formula  space group  method  result
barium strontium chromium oxide (BaSrCrO₄)  Pna2₁, #33  PBE+U  unit cell volume 475.4 Å³; number of atoms in the cell 28
zirconium tungsten nitride (ZrWN₂)  R3̄m, #166  MACE-MPA-0 (machine-learned potential)  volume of the unit cell (hexagonal axes, 12 atoms) 133.9 Å³; volume per atom 11.16 Å³
LiFe₆Ge₃Si  R3m, #160  PBE  cell volume (hexagonal axes, Z = 3) 417.6 Å³
sodium yttrium platinum arsenide (NaYPt₂As₂)  P6₃/mmc, #194  r2SCAN  unit cell volume 252.2 Å³; number of atoms in the cell 12; volume per atom 21.02 Å³